Calculated properties

triclinic Zn4Cd2Se4STe in P1, at the lattice parameters of Mg2Zn4Se4STe by DFT (PBEsol) (remark: doubtful) → direction-averaged optical dielectric constant 7.409, mean long-wavelength refractive index 2.722
orthorhombic TlK2NaBr4 in Cmmm by AM05 → direction-averaged optical dielectric constant 3.129, mean long-wavelength refractive index 1.769
trigonal Zn5MgO6 in P-3m1, uniaxially strained by -0.5% along [0001] by DFT (PBEsol) (remark: doubtful) → direction-averaged optical dielectric constant 4.972, mean long-wavelength refractive index 2.230
tetragonal Au2Sc2Sr3O5Se2 in I4/mmm by r²SCAN+D3(BJ) (remark: doubtful) → direction-averaged optical dielectric constant 6.252, mean long-wavelength refractive index 2.500
monoclinic AlLuBr6 in C2 by GAM → direction-averaged optical dielectric constant 3.473, mean long-wavelength refractive index 1.864
rhombohedral SnIn2MgO6 in R3, uniaxially strained by +1% along [1-100] by r²SCAN+D3(BJ) → direction-averaged optical dielectric constant 4.030, mean long-wavelength refractive index 2.007
hexagonal K2BrCl in P-6m2 by r2SCAN meta-GGA → direction-averaged optical dielectric constant 2.036, mean long-wavelength refractive index 1.427, ne − no 0.032
ReO3-type AlF3 by r2SCAN meta-GGA → direction-averaged optical dielectric constant 1.853, mean long-wavelength refractive index 1.361, ne − no 0.000 [experimental value: AlF3 (R-3c): refractive index 1.35 (at 500 nm)]
orthorhombic ZnCdMgSe3 in Imm2 by DFT (PBEsol) (remark: doubtful) → direction-averaged optical dielectric constant 6.482, mean long-wavelength refractive index 2.546
tetragonal Tl2TeS4 in I4/m by r2SCAN meta-GGA → direction-averaged optical dielectric constant 8.962, mean long-wavelength refractive index 2.994
orthorhombic TiAg2Rb2Se4 in C222 by DFT (PBEsol) → direction-averaged optical dielectric constant 5.735, mean long-wavelength refractive index 2.395
monoclinic Tl3Y3S3TeSe2 in Cm by DFT (PBEsol) → direction-averaged optical dielectric constant 8.600, mean long-wavelength refractive index 2.933